Simulation summary

crystal	space group	system	theory	remark	result
tetragonal Ta2OsB2	P4/mnc, tetragonal	-	DFT-r2SCAN	-	volume-normalised absorption cross-section of a small spherical particle in water over 400–700 nm 11 μm²/μm³; volume-normalised absorption cross-section of a small spherical particle in water over 700–1350 nm 4.8 μm²/μm³
triclinic C18H20CuN2O4	P-1, triclinic	-	r²SCAN+rVV10	-	elastic constant C24 0.0 GPa; elastic constant C25 -2.4 GPa; elastic constant C26 -0.2 GPa; elastic constant C34 6.1 GPa; elastic constant C35 1.6 GPa; elastic constant C36 0.0 GPa
monoclinic Mg2ZnHgSe4	Cm, monoclinic	+2% uniaxial deformation along [100]	DFT-HSE06	-	calculated band gap 1.9 eV
orthorhombic Tl2PtBr2Cl2	Pmm2, orthorhombic	-	DFT-HSE06	-	calculated smallest direct gap 2.88 eV; calculated electronic band gap E_g with SOC included 2.12 eV; calculated spin-orbit-corrected direct band-gap energy 2.70 eV
CaZn3SeTe3	R3m	at 4 GPa	DFT-PBEsol	without LO-TO splitting	maximum zone-center phonon frequency (no LO-TO splitting) 258 cm^-1
triclinic Fe3(SO4)2(OH)5·2H2O	P1, triclinic	-	r²SCAN+U+rVV10	-	bulk modulus divided by modulus of rigidity 1.32; P-wave velocity V_P 5.70 km s⁻¹; transverse wave speed c_T 3.50 km s⁻¹; Debye sound velocity v_D 3.86 km s⁻¹; Debye temperature θ_D 551 K; minimum lattice thermal conductivity κ_min 1.6 W/(m K)
wurtzite BeS	P63mc	-	DFT-r2SCAN	-	NLO coefficient d_powder 1.66 pm/V; max. d_SHG (all polarizations parallel) 3.80 pm/V; nonlinear optical Miller delta δ_M 0.027 pm/V
Ba3YPtRuO9	C2/m	at 300 K	DFT-r2SCAN	-	cubic anharmonic force as a percentage of the harmonic force at classical thermal displacements 16; four-phonon scattering as a percentage of all scattering of heat-carrying phonons 11; Wigner coherence term as a percentage of total κ_L 21
orthorhombic Sr2GeSe4	Ama2, orthorhombic	-	DFT-r2SCAN	signs depend on the cell's orientation	d32 (SHG) -25.3 pm/V; d31 (SHG) 21.3 pm/V; d33 (SHG) -9.45 pm/V
orthorhombic PbCuCmSe3	Cmcm, orthorhombic	-	r²SCAN+rVV10	-	electron density-of-states effective mass 2.5 mₑ; effective density of states in the conduction band at 300 K 1e+20 per cm³; ΔE to next CB (same spin) 0.05 eV; effective mass of holes 1.6 mₑ; density of states effective mass of holes 4.4 mₑ; VB effective density of states at 300 K 2.3e+20 per cm³
LiNbO3-type ZnTiO3	-	-	r²SCANh	-	magnetic moment 0.0 Bohr magnetons per atom
tetragonal ZnMn2O4	I4_1/amd, tetragonal	(101) facet, terminated by a half-occupied layer of Mn, with Zn beneath	r²SCAN+U	-	vertical relaxation of surface manganese (negative towards the centre of the slab) -0.09 Å